Calculated properties

Task: estimate the r2SCAN+rVV10 result for Ti4W2O [Fd-3m] (partner: Mg(0001), face: (1 1 1)).
Answer: work of adhesion to Mg(0001) by r2SCAN+rVV10 2.98 J/m² and wetting ratio with Mg(0001) by r2SCAN+rVV10 2.10